First-principles data

| crystal | space group | system | theory | result |
|---|---|---|---|---|
| TaNiLaSrO6 | F-43m | - | r²SCAN+U | energy above the ground-state hull 49 meV atom⁻¹; ρ_calc 7.44 g/cm³; formation energy with SOC -3.057 eV/atom |
| Ho5Sb3 | P63/mcm | - | r²SCAN+rVV10 | shear modulus 43.4 GPa; Young's modulus 110 GPa; Poisson's ratio σ 0.26; ρ_calc 9.35 g/cm³; bulk modulus B 75.8 GPa; universal elastic anisotropy index 0.11 |
| KAgNpS3 | Cmcm | - | r2SCAN | square root of the per-axis mean-square displacement (MSD) of K at 0 K 0.073 angstrom; square root of the per-axis mean-square displacement (MSD) of Ag at 0 K 0.046 angstrom; square root of the per-axis mean-square displacement (MSD) of Np at 0 K 0.031 angstrom; square root of the per-axis mean-square displacement (MSD) of S at 0 K 0.053 angstrom |
| Ba3CaZn4Sn4 | C2/m | - | SevenNet-l3i5 (machine-learned potential) | formation energy from the elements -0.53 eV/atom |
| BiLuO3 | R-3 | under an applied pressure of 2 GPa | r²SCANh | calculated bandgap energy 3.62 eV |
| SnSrAg2Cl6 | R3 | - | r2SCAN | frequency of the lowest Γ-point optical mode (negative values denote imaginary frequencies) 44.01 cm^-1; average ε∞ 3.594; direction-averaged n(0) 1.896; optical birefringence (extraordinary minus ordinary) -0.040 |
| BaV(BO3)2 | R-3 | - | r²SCAN+U | V/N 11.8 Å³ per atom |
| K2TlGdI6 | P21/c | - | HSE06 | calculated Eg^dir 3.54 eV; calculated energy gap including spin-orbit interaction 3.16 eV |
| Cr2ZnSe2S2 | F-43m | - | r2SCAN | bulk elastic modulus 85 GPa |
| CsLuCdTe3 | Cmcm | - | r²SCAN+rVV10 | K/G 1.49; vl 2.65 km s⁻¹; shear sound velocity 1.58 km s⁻¹; vm 1.75 km s⁻¹; Debye temperature 158 K; glass limit of κ_lat 0.30 W/m-K |
| cubic perovskite NbCaO3 | Pm-3m | - | PBEsol | frequency of the lowest Γ-point optical mode (negative values denote imaginary frequencies) -93.59 cm^-1 |
| GdYCBr2 | P3m1 | - | r²SCAN+rVV10 | magnetic moment 1.40 μB per atom |